Calculated properties

quartz (SiO2) [P3221], Mg-N pair (Mg_Si–N_O); HSE06 (remark: Mg_Si–N_O(-3) may not be converged; Mg_Si–N_O can rearrange into a lower defect); transition level ε(2-/3-) measured from the VBM 5.56 eV; transition level ε(2-/3-) measured down from the CBM 2.22 eV
LaSbO4 [P21/c], Zr on La's site; HSE06; transition level ε(+/-) measured from the VBM 3.84 eV; transition level ε(+/-) measured down from the CBM 1.12 eV